{"compound": "KLi3U2Se6", "space_group": "C2/m", "method": "r2SCAN+rVV10", "net magnetic moment per formula unit [μB]": 4.00}
{"compound": "Hf10CrSb5", "space_group": "I422, no. 97", "method": "r²SCAN", "net magnetic moment per formula unit [μB]": 0.00}